Simulation summary

ScCo4B4 [No. 13] was studied in r2SCAN (remark: the magnetic order is undecided), where its magnetic moment per formula unit equals 0.00 μB. SbO(PO4) [C2/c] was studied in r2SCAN, where its magnetic moment per formula unit equals 0.00 μB. Within HSE06, Al2SiO5 [No. 15] is found to have a magnetic moment per formula unit of 0.00 μB. Within rSCAN, K2FeFCl4 [No. 123] (remark: not the ground state) is found to have a magnetic moment per formula unit of 5.00 μB. Cs3LiCu2Te2S [No. 63] was studied in r²SCANh, where its magnetic moment per formula unit equals 0.00 μB. Within r2SCAN, ZrMoSi [No. 189] is found to have a magnetic moment per formula unit of 0.64 μB. Within r2SCAN, NbBeAlH8 [No. 111] is found to have a magnetic moment per formula unit of 0.00 μB. NdCoGa [No. 62] was studied in r2SCAN (remark: 4f moments left out), where its magnetic moment per formula unit equals 0.00 μB. Within r2SCAN, Co3V2O8 [No. 2] (remark: another spin order may be lower) is found to have a magnetic moment per formula unit of 9.00 μB. Ag8Hg7CrSb8Se16 [No. 1] was studied in r²SCAN+rVV10 (remark: the magnetic order is undecided), where its magnetic moment per formula unit equals 4.0 μB. MoMnSb2 [No. 8] was studied in r²SCAN+rVV10 (remark: the magnetic order is undecided), where its magnetic moment per formula unit equals 3.7 μB. HoTlSe2 [No. 166] was studied in PBEsol (remark: other calculations of this phase find no net moment), where its magnetic moment per formula unit equals 3.88 μB. Within PBE, LaPd3O4 [Pm-3n] is found to have a magnetic moment per formula unit of 0.00 μB. Within r2SCAN, Cu3AuH [Pm-3m] is found to have a magnetic moment per formula unit of 0.00 μB. Within r2SCAN, Ta2Nb2C3 [No. 12] is found to have a magnetic moment per formula unit of 0.00 μB. Fe2TeS6 [No. 136] was studied in PBEsol (remark: another spin order may be lower), where its magnetic moment per formula unit equals 3.21 μB. CuZrMoO6 [No. 102] was studied in PBE+U (remark: another spin order may be lower), where its magnetic moment per formula unit equals 1.00 μB. Ba2ZnN2 [No. 139] was studied in HSE06, where its magnetic moment per formula unit equals 0.00 μB. ScNi4Pt [No. 216] was studied in r2SCAN, where its magnetic moment per formula unit equals 1.89 μB. ZrH2Cl3 [P63/mmc] was studied in r²SCAN+rVV10, where its magnetic moment per formula unit equals 0.1 μB. FeCo4Sb4 [No. 87] was studied in r2SCAN (remark: another spin order may be lower), where its magnetic moment per formula unit equals 6.47 μB. Within PBE, LiCoAl2 [No. 136] is found to have a magnetic moment per formula unit of 0.00 μB. Within r2SCAN, Ta2Te2S [No. 11] is found to have a magnetic moment per formula unit of 0.00 μB. Within PBEsol, Cs2IrBr5 [No. 123] (remark: another spin order may be lower) is found to have a magnetic moment per formula unit of 0.57 μB. Within MVS, AmCl3 [No. 176] is found to have a magnetic moment per formula unit of 6.0 μB. LaNi12B6 [No. 36] was studied in revPBE, where its magnetic moment per formula unit equals 0.00 μB. Within r2SCAN, TiVMoGa [No. 216] is found to have a magnetic moment per formula unit of 0.22 μB. Y2Co2Ga [No. 15] was studied in r²SCAN+rVV10 (remark: other calculations of this phase find no net moment), where its magnetic moment per formula unit equals 0.89 μB. NaSc3Te4 [No. 139] was studied in r²SCAN+rVV10, where its magnetic moment per formula unit equals 0.00 μB. Within r2SCAN, ErRhO3 [No. 62] (remark: 4f moments left out) is found to have a magnetic moment per formula unit of 0.00 μB. Within PBE, γ-Ni2SiO4 (remark: other calculations of this phase find no net moment) is found to have a magnetic moment per formula unit of 4.00 μB. LiCaC2N [No. 12] was studied in PBEsol, where its magnetic moment per formula unit equals 0.00 μB.